Simulation summary

With r²SCAN, we obtain for Cu8In3Sn [#160] a ΔHf of -0.01 eV atom⁻¹. Calculations on CuVS2 [#194] with r²SCAN yield a rate of change of the band gap with pressure of -18.4 meV/GPa, a theoretical volumetric deformation potential of the energy gap of 1.10 eV, a slope of ln(magnetic moment) vs. ln(volume) of 5.79 and a bulk modulus under hydrostatic loading of 59.8 GPa. Calculations on SnSeTe [#164] (+3% biaxial strain in the (0001) plane, other dimensions held) with rVV10 (remark: doubtful) yield an electronic DOS in a window of about ±0.2 eV centered on the Fermi energy of 0.747 states/eV per atom. Calculations on CsSmS2 [#166] (at 300 K) with r²SCAN+rVV10 yield a frequency at which the normalised accumulated lattice thermal conductivity for 100 nm crystallites reaches 50% of 58 1/cm and a frequency at which the normalised accumulated lattice thermal conductivity for 100 nm crystallites reaches 90% of 118 1/cm. With r²SCAN+rVV10, we obtain for Ag2Te3 [#166] an imaginary part of the dielectric constant due to interband transitions at 0.5 eV of 112, an imaginary part of the dielectric constant due to interband transitions at 0.75 eV of 74, an imaginary part of the dielectric constant due to interband transitions at 1 eV of 46, an imaginary part of the dielectric constant due to interband transitions at 1.25 eV of 37, an imaginary part of the dielectric constant due to interband transitions at 1.5 eV of 23 and an imaginary part of the dielectric constant due to interband transitions at 2 eV of 13. With r²SCAN, we obtain for Sc5Au4Zn [P4/mmm] an imaginary part of the dielectric constant due to interband transitions at 0.5 eV of 82, an imaginary part of the dielectric constant due to interband transitions at 0.75 eV of 32, an imaginary part of the dielectric constant due to interband transitions at 1 eV of 15, an imaginary part of the dielectric constant due to interband transitions at 1.25 eV of 9.3, an imaginary part of the dielectric constant due to interband transitions at 1.5 eV of 9.1 and an imaginary part of the dielectric constant due to interband transitions at 2 eV of 7.1. Calculations on VTiGe4 [#12] with HSE yield a ΔHf of -0.19 eV atom⁻¹. Calculations on SrPd4Zn8 [#139] with r²SCAN yield an optical absorption per unit volume of a small spherical particle in water between 400 and 700 nm of 25 μm²/μm³ and an optical absorption per unit volume of a small spherical particle in water between 700 and 1350 nm of 3.4 μm²/μm³.